DFT results

At the r²SCAN level, TaIrAl in #189 shows an electronic density of states N(EF) with SO coupling of 0.38 per eV per atom and an E_coh with spin-orbit coupling of 6.56 eV per atom.
At the r²SCAN level, ZrNi2Sn2 in P4/nmm shows an electronic density of states N(EF) with SO coupling of 0.41 per eV per atom.